BaLa$_2$Ag in P4mm, no. 99 by r²SCAN → net moment per formula unit 1.29 μB
NaAg$_3$TiTe$_4$ in P$\bar{4}$3m, no. 215 by r2SCAN+rVV10 → total magnetic moment per formula unit 0.00 μB
MnPd5 in Cmmm by LDA → net moment 4.76 μB/formula unit
3R-copper indium oxide by r2SCAN+U+rVV10 → net magnetic moment 0.00 μB/formula unit
YHo$_3$N$_4$ in Pm$\bar{3}$m, no. 221 by HSE06+D3(BJ) (remark: another spin order may be lower) → net magnetic moment 12.0 μB per formula unit
AgFeTaO$_4$ in P4$_3$22, no. 95 by PBE+U → magnetic moment 0.00 μB per formula unit
La$_2$Fe$_2$P$_2$N in C2/m, no. 12 by r²SCAN → net moment per formula unit 0.00 μB
K$_4$LaPu$_3$O$_{12}$ in I4/mmm, no. 139 by r²SCAN → total spin moment per formula unit 5.0 μB